First-principles data

With r2SCAN, we obtain for actinium magnesium zirconium oxide (Ac2MgZrO6) (space group P21/c, monoclinic) a cell volume (20 atoms) of 276.8 Å³.